First-principles data

PBEsol+DMFT at 600 K with a fixed double counting, paramagnetic gives HoCr2O5 in #14 (double counting: fixed, kelvin: 600) (remark: 4f moments left out) a maximum persistent local magnetic moment along one axis in the paramagnetic state (DMFT) of 2.70 μB and a largest single-axis instantaneous local moment from dynamical mean-field theory of 2.96 μB.